compound & symmetry & method & result \\
\hline
cubic VFeSb & - & GGA-PBEsol & volume of the conventional unit cell (Z = 4) 187.4 Å³ \\
Sc2NiSb & Amm2 & r2SCAN+rVV10 & cell volume (Z = 2) 159.0 Å³ \\
Pd$_{2}$SnSe$_{3}$ & P-3m1 & r²SCAN & unit cell volume 254.8 Å³; number of atoms in the cell 12; volume per atom 21.23 Å³ \\
YSc$_{2}$AlN$_{4}$ & Pm & rMS-RPBEl & volume of the conventional unit cell (8 atoms) 111.3 Å³; volume per atom 13.91 Å³ \\
BeAl$_{2}$SiAs$_{4}$ & I-4 & HSE & volume of the conventional unit cell 333.3 Å³; number of atoms in the cell 16; volume per atom 20.83 Å³ \\
sulvanite Cu$_{3}$NbSe$_{4}$ & - & HSE & volume of the unit cell 188.7 Å³; number of formula units Z 1; volume per atom 23.59 Å³ \\
SnGeSi$_{2}$O$_{8}$ & Pm & rigid-ion Morse (force field) & unit cell volume 113.5 Å³; number of atoms in the cell 12 \\
LaH$_{2}$Br & R-3m & r2SCAN+D3(BJ) & unit cell volume (hexagonal axes) 446.4 Å³; number of formula units Z 6; volume per atom 18.60 Å³ \\